Simulation summary

Formula & Space group & Case & Functional & Remark & Specific surface energy [J/m^2] \\
\hline
pyrite-type GeN2 & Pa-3 & (110) surface, 8.3 Å film & MS-B86bl & doubtful: the cell isn't fully relaxed & 2.27 \\
Ni3MnFe2O8(001) surface & Imma, no. 74 & - & r2SCAN+U & may be polar & 1.58 \\
CsSnBi(10-10) surface & P63mc, no. 186 & - & r²SCAN & - & 0.30 \\
Co2Sn(021) surface & Cmcm, no. 63 & - & r²SCAN & - & 0.86 \\
LaIr2B2C(110) surface & I4/mmm, no. 139 & terminated by a half layer of Ir, with LaB2C beneath & r²SCAN & - & 1.65 \\
Li8PtO6(10-11) surface & R-3, no. 148 & Li-terminated, with O beneath & r²SCAN & - & 0.97 \\
CeYb3S6(100) surface & P21/m, no. 11 & S-terminated, with Yb beneath & r2SCAN+rVV10 & - & 0.99 \\
Nb3AlC2 & P63/mmc & (10-11) surface & r2SCAN+rVV10 & - & 2.66 \\
AuCu8(110) surface & I4/mmm, no. 139 & 10.9 Å thick film & HSE06 & doubtful: it includes the strain energy of another functional's geometry & 1.47 \\
Li2CuNbS4 & I-4 & (001) surface & r²SCAN & - & 0.32 \\
yttrium gallium garnet(110) surface & Ia-3d, no. 230 & - & r²SCAN & - & 2.07 \\
half-Heusler TiIrAs & F-43m & (110) surface, 10.4 Å film & vdW-DF3-opt1 & doubtful: it includes the strain energy of another functional's geometry & 1.99 \\